Calculated properties

formula, symmetry, functional, Cu NQCC (absolute value) [MHz], highest-frequency Cu NQR line [MHz]
PbYCuS3, Pnma, r2SCAN meta-GGA, 8.09, 4.09